[HSE06 with spin–orbit coupling] AsLiMo₂O₉ [Pmmn], holes: Seebeck coefficient at 300 K and a carrier concentration of 1e+18 cm⁻³ = 727 uV/K, Seebeck coefficient at 300 K and a carrier concentration of 1e+19 cm⁻³ = 528 uV/K, Seebeck coefficient at 300 K and a carrier concentration of 1e+20 cm⁻³ = 330 uV/K, Seebeck coefficient at 300 K and a carrier concentration of 1e+21 cm⁻³ = 138 uV/K
[r2SCAN] CaLu₂ [Fd-3m]: site-resolved magnetic moment (Ca) = 0.06 μB, site-resolved magnetic moment (Lu) = 0.15 μB
[r2SCAN] AsRh₃Y [I4mm]: yttrium electric field gradient (Vzz) = 3.38 ×10²¹ V/m², EFG asymmetry parameter η at the Y site = 0.00, arsenic electric field gradient (Vzz) = -8.74 ×10²¹ V/m², EFG asymmetry parameter η at the As site = 0.00, absolute value of the nuclear quadrupole coupling constant of arsenic = 65.7 MHz, highest ν_NQR(As) = 32.8 MHz
[r2SCAN] Ag₂Y [Imma]: Y 4d partial density of states at the Fermi level per eV per Y atom = 1.21, Ag 4d partial density of states at the Fermi level per eV per Ag atom = 0.043
[r2SCAN] IrRu₆V₅ [Immm]: shear modulus G = 109 GPa, Young's modulus E = 289 GPa, Poisson's ratio (μ) = 0.33, crystallographic density Dx = 10.8 g/cm^3, B = 281 GPa, universal anisotropy index A^U = 0.29
[r2SCAN] PdCuAg [Cmcm]: unscreened plasma frequency = 6.27 eV, root mean square (RMS) electron velocity on the Fermi surface = 8.83 ×10⁵ m/s, product of electrical resistivity ρ and carrier mean free path λ = 11.3 ×10⁻¹⁶ Ω m², lowest Drude plasma frequency = 5.88 eV, largest principal plasma frequency = 6.88 eV, resistivity–mean free path product along the best axis = 8.48 ×10⁻¹⁶ Ω m²
[r2SCAN] AlCr₃Mn₂S₈ [R-3m], at 300 K: median phonon mean free path for heat conduction = 150 nm, median velocity of the phonons responsible for heat conduction = 3.2 km/s, median relaxation time of heat-carrying phonons = 35 ps
[r2SCAN] amorphous SiO2, Pd on Si's site, mean over sites (remark: the same calculation in HSE06 failed its lab check; a learned potential made the glass): (+/0) thermodynamic transition level above the valence band edge = 0.31 eV, (0/-) thermodynamic transition level above the valence band edge = 2.24 eV, (-/2-) thermodynamic transition level above the valence band edge = 4.40 eV
[PBEsol] AlCaSiZn₂, (100) film, about 12 Å thick ({100} on the underlying tetragonal axes), with Sr for the outermost Ca: electron work function = 3.69 eV
[r²SCAN+U] β-lithium ferrophosphate: root-mean-square displacement of phosphorus atoms along a at 298 K = 0.064 angstrom, P rms displacement from equilibrium along b, ⟨u_b²⟩^(1/2), at 298 K = 0.062 angstrom, P c-axis RMS displacement at 298 K = 0.069 angstrom, root-mean-square displacement of oxygen atoms along a at 298 K = 0.088 angstrom, O rms displacement from equilibrium along b, ⟨u_b²⟩^(1/2), at 298 K = 0.082 angstrom, O c-axis RMS displacement at 298 K = 0.083 angstrom
[r²SCAN+rVV10] EuMnBi2 [I4/mmm]: absolute value of the nuclear quadrupole coupling constant of manganese = 8.27 MHz, highest ν_NQR(Mn) = 2.48 MHz
[r2SCAN] B₂O₆SrZr [R-3], at 600 K: cubic-to-harmonic force ratio in percent at classical thermal displacements = 20, percent of heat-carrying phonon scattering due to four-phonon processes = 18, percentage contribution of tunneling to thermal conductivity = 19